When rock-salt ScSb is calculated with PBEsol, the volume of the conventional unit cell is 195.3 Å³, the number of formula units Z is 4 and the volume per atom is 24.42 Å³. When NbRuIrMo [Pmmm] is calculated with LDA, the volume of the conventional unit cell is 58.97 Å³ and the number of atoms in the cell is 4. When ordered Sn0.5Si0.5O2 [P2221] is calculated with rigid-ion Morse (force field), the volume of the conventional unit cell (12 atoms) is 265.5 Å³ and the volume per atom is 22.12 Å³. We ran MACE-MPA-0 (machine-learned potential) on ZrHfRu2 [Fm-3m] and found that its volume of the conventional unit cell is 277.3 Å³ and its number of formula units Z is 4. When ScMn6Ga2Ge4 [P6/mmm] is calculated with PBE, the volume of the conventional unit cell (13 atoms) is 184.5 Å³ and the volume per atom is 14.19 Å³. When NiRhGa3 [P3m1] is calculated with PBE, the volume of the conventional unit cell is 75.60 Å³ and the number of atoms in the cell is 5. We ran PBEsol on AlGa3O4 [C2] and found that its volume of the conventional unit cell is 211.9 Å³ and its number of formula units Z is 2. We ran PBEsol on SnSi2 [P3m1] and found that its volume of the conventional unit cell is 293.3 Å³ and its number of atoms in the cell is 12. We ran LDA on PtS [P42/mmc] and found that its volume of the conventional unit cell is 71.99 Å³ and its number of atoms in the cell is 4. We ran HSE06+D3 on ZrSn2S6 [P-31c] and found that its volume of the conventional unit cell (Z = 2) is 426.3 Å³. When In4SbBi3 [P4mm] is calculated with PBE, the volume of the conventional unit cell (Z = 1) is 245.1 Å³. We ran r2SCAN+rVV10 on NiCoO(PO4) [C2/c] and found that its volume of the conventional unit cell (32 atoms) is 321.3 Å³. We ran PBEsol on SrAu2BiF8 [P-1] and found that its volume of the conventional unit cell is 192.9 Å³, its number of atoms in the cell is 12 and its volume per atom is 16.08 Å³. When ScSe [R3m] is calculated with r²SCAN, the volume of the conventional unit cell (hexagonal axes) is 245.6 Å³, the number of atoms in the cell is 12 and the volume per atom is 20.47 Å³. We ran PBEsol on Rb2KNb3O9 [P3m1] and found that its volume of the conventional unit cell is 198.1 Å³ and its number of atoms in the cell is 15. We ran PET-OMat-S (machine-learned potential) on InGaSb2 [P3m1] and found that its volume of the conventional unit cell is 133.4 Å³ and its number of formula units Z is 1. We ran HSE12s on Ti4TaV3Mn2 [Amm2] and found that its volume of the conventional unit cell (Z = 2) is 291.4 Å³. When MgFeCrO4 [Imma] is calculated with r²SCAN, the volume of the conventional unit cell (28 atoms) is 294.8 Å³ and the volume per atom is 10.53 Å³. When ScPdP [F-43m] is calculated with PET-OMat-S (machine-learned potential), the volume of the conventional unit cell is 216.4 Å³ and the number of formula units Z is 4. We ran r2SCAN+rVV10 on KMnAuS2 [Cmme] and found that its volume of the conventional unit cell is 456.2 Å³ and its number of atoms in the cell is 20. We ran r²SCAN on NbRhGe [Pnma] and found that its volume of the conventional unit cell is 184.6 Å³, its number of atoms in the cell is 12 and its volume per atom is 15.38 Å³. We ran r²SCAN on Rb2AuBr [Cmcm] and found that its volume of the conventional unit cell (Z = 4) is 627.4 Å³ and its volume per atom is 39.21 Å³. We ran LDA on ordered MoS0.75Te1.25 [P3m1] and found that its volume of the conventional unit cell (12 atoms) is 252.8 Å³. We ran PET-OMat-S (machine-learned potential) on Mg3HfPd4 [P4/mmm] and found that its volume of the conventional unit cell (8 atoms) is 135.4 Å³ and its volume per atom is 16.92 Å³. When TaMoReSe6 [Cm] is calculated with optB88-vdW, the volume of the conventional unit cell is 390.8 Å³ and the number of atoms in the cell is 18. When Zn5S3Se2 [I-4m2] is calculated with Stillinger-Weber (force field), the volume of the conventional unit cell (20 atoms) is 420.6 Å³. We ran MACE-MPA-0 (machine-learned potential) on Rb2TeBrCl5 [I4mm] and found that its volume of the conventional unit cell (Z = 2) is 616.2 Å³. When ScZrCoZn [P4mm] is calculated with PET-OMat-S (machine-learned potential), the volume of the conventional unit cell is 69.10 Å³ and the number of atoms in the cell is 4. We ran PBEsol on rhombohedral perovskite BiAlO3 and found that its volume of the conventional unit cell (hexagonal axes, Z = 6) is 330.0 Å³ and its volume per atom is 11.00 Å³. We ran HSE06 on Na3AgO2 [Ibam] and found that its volume of the conventional unit cell (Z = 4) is 351.1 Å³. When CdSnSb2 [R3m] is calculated with PBE, the volume of the conventional unit cell (hexagonal axes, 12 atoms) is 443.4 Å³ and the volume per atom is 36.95 Å³. We ran PBE on rock-salt SnSe [Fm-3m] and found that its volume of the conventional unit cell (8 atoms) is 222.3 Å³ and its volume per atom is 27.78 Å³.